DFT results

crystal; symmetry; theory; result
triclinic C8H8Cl2O4S; P-1; r²SCAN+rVV10; "mean atoms-in-molecules (AIM) charge on C 0.49 e; mean atoms-in-molecules (AIM) charge on H 0.15 e; mean atoms-in-molecules (AIM) charge on O -1.19 e; mean atoms-in-molecules (AIM) charge on S 0.04 e; mean atoms-in-molecules (AIM) charge on Cl -0.20 e"
Ta3VW2; P4/mmm; r2SCAN meta-GGA; "mean atoms-in-molecules (AIM) charge on Ta 0.43 e; mean atoms-in-molecules (AIM) charge on V 0.29 e; mean atoms-in-molecules (AIM) charge on W -0.80 e"
monoclinic C16H6CoN10; P2_1/c; r²SCAN+rVV10; "mean atoms-in-molecules (AIM) charge on Co 1.48 e; mean atoms-in-molecules (AIM) charge on C 0.67 e; mean atoms-in-molecules (AIM) charge on N -1.29 e; mean atoms-in-molecules (AIM) charge on H 0.12 e"
Li3PrPm2Te6; C2/m; r²SCAN+rVV10; "mean atoms-in-molecules (AIM) charge on Li 0.91 e; mean atoms-in-molecules (AIM) charge on Pr 1.76 e; mean atoms-in-molecules (AIM) charge on Pm 1.75 e; mean atoms-in-molecules (AIM) charge on Te -1.33 e"
orthorhombic Gd3Pt; Pnma; r2SCAN meta-GGA; "mean atoms-in-molecules (AIM) charge on Gd 0.83 e; mean atoms-in-molecules (AIM) charge on Pt -2.49 e"
rhombohedral Zr2Ta3W; R-3m; r2SCAN meta-GGA; "mean atoms-in-molecules (AIM) charge on Zr 1.30 e; mean atoms-in-molecules (AIM) charge on Ta -0.37 e; mean atoms-in-molecules (AIM) charge on W -1.49 e"
rhombohedral Dy2O3; R-3c; r2SCAN meta-GGA; "mean atoms-in-molecules (AIM) charge on Dy 2.16 e; mean atoms-in-molecules (AIM) charge on O -1.44 e"
orthorhombic Y3ZnN; Cmcm; r2SCAN meta-GGA; "mean atoms-in-molecules (AIM) charge on Y 1.40 e; mean atoms-in-molecules (AIM) charge on Zn -2.13 e; mean atoms-in-molecules (AIM) charge on N -2.06 e"
Cu2Au3; C2/m; r2SCAN meta-GGA; "mean atoms-in-molecules (AIM) charge on Cu 0.38 e; mean atoms-in-molecules (AIM) charge on Au -0.25 e"
rhombohedral Ba2Pd6SnP; R-3m; r2SCAN meta-GGA; "mean atoms-in-molecules (AIM) charge on Ba 1.34 e; mean atoms-in-molecules (AIM) charge on Pd -0.47 e; mean atoms-in-molecules (AIM) charge on Sn 0.30 e; mean atoms-in-molecules (AIM) charge on P -0.18 e"
YFeGe2; P21/m; r2SCAN meta-GGA; "mean atoms-in-molecules (AIM) charge on Y 1.69 e; mean atoms-in-molecules (AIM) charge on Fe -0.21 e; mean atoms-in-molecules (AIM) charge on Ge -0.74 e"
rhombohedral LaSc2MgCu4; R-3m; r2SCAN meta-GGA; "mean atoms-in-molecules (AIM) charge on La 1.33 e; mean atoms-in-molecules (AIM) charge on Sc 1.44 e; mean atoms-in-molecules (AIM) charge on Mg 1.51 e; mean atoms-in-molecules (AIM) charge on Cu -1.43 e"
tetragonal VRhGa2; P4/mmm; r2SCAN meta-GGA; "mean atoms-in-molecules (AIM) charge on V 0.66 e; mean atoms-in-molecules (AIM) charge on Rh -0.77 e; mean atoms-in-molecules (AIM) charge on Ga 0.05 e"
Tl2CaPaS4; P2/m; r²SCAN+rVV10; "mean atoms-in-molecules (AIM) charge on Tl 0.60 e; mean atoms-in-molecules (AIM) charge on Ca 1.51 e; mean atoms-in-molecules (AIM) charge on Pa 2.20 e; mean atoms-in-molecules (AIM) charge on S -1.23 e"
orthorhombic ScZr2Fe; Pnma; r2SCAN meta-GGA; "mean atoms-in-molecules (AIM) charge on Sc 1.29 e; mean atoms-in-molecules (AIM) charge on Zr 0.47 e; mean atoms-in-molecules (AIM) charge on Fe -2.24 e"
orthorhombic Ta6NbRu5; Immm; r2SCAN meta-GGA; "mean atoms-in-molecules (AIM) charge on Ta 1.03 e; mean atoms-in-molecules (AIM) charge on Nb 0.06 e; mean atoms-in-molecules (AIM) charge on Ru -1.25 e"
CaCoP2O7; P21/c; r²SCAN+U; "mean atoms-in-molecules (AIM) charge on Ca 1.70 e; mean atoms-in-molecules (AIM) charge on Co 1.46 e; mean atoms-in-molecules (AIM) charge on P 3.88 e; mean atoms-in-molecules (AIM) charge on O -1.56 e"
orthorhombic Ca3LaAu2; Pmc2_1; r2SCAN meta-GGA; "mean atoms-in-molecules (AIM) charge on Ca 1.26 e; mean atoms-in-molecules (AIM) charge on La 1.02 e; mean atoms-in-molecules (AIM) charge on Au -2.40 e"
triclinic KUH2Br8; P-1; r²SCAN+rVV10; "mean atoms-in-molecules (AIM) charge on K 0.87 e; mean atoms-in-molecules (AIM) charge on U 2.27 e; mean atoms-in-molecules (AIM) charge on H 0.20 e; mean atoms-in-molecules (AIM) charge on Br -0.44 e"
tetragonal V5Mn4Fe; P4/mmm; r2SCAN meta-GGA; "mean atoms-in-molecules (AIM) charge on V 0.63 e; mean atoms-in-molecules (AIM) charge on Mn -0.58 e; mean atoms-in-molecules (AIM) charge on Fe -0.79 e"
SrLaPd; Cmcm; r²SCAN+rVV10; "mean atoms-in-molecules (AIM) charge on Sr 0.78 e; mean atoms-in-molecules (AIM) charge on La 0.72 e; mean atoms-in-molecules (AIM) charge on Pd -1.50 e"
orthorhombic ScPtAl4; Cmcm; r2SCAN meta-GGA; "mean atoms-in-molecules (AIM) charge on Sc 1.50 e; mean atoms-in-molecules (AIM) charge on Pt -4.35 e; mean atoms-in-molecules (AIM) charge on Al 0.71 e"
Sc4GaC2As; P-6m2; r2SCAN meta-GGA; "mean atoms-in-molecules (AIM) charge on Sc 1.67 e; mean atoms-in-molecules (AIM) charge on Ga -1.12 e; mean atoms-in-molecules (AIM) charge on C -2.19 e; mean atoms-in-molecules (AIM) charge on As -1.18 e"
tetragonal NpSi2; I4_1/amd; r2SCAN meta-GGA; "mean atoms-in-molecules (AIM) charge on Np 1.32 e; mean atoms-in-molecules (AIM) charge on Si -0.66 e"